Computed values

At the r²SCAN level, orthorhombic Ga₂BeGeN₄ (Pmn2₁) shows a cell volume V of 164.3 Å³ and a number of atoms in the cell of 16.
At the rev-vdW-DF2 level, monoclinic PbGe₃STeSe₂ (Pm) shows a conventional cell volume (8 atoms) of 203.2 Å³.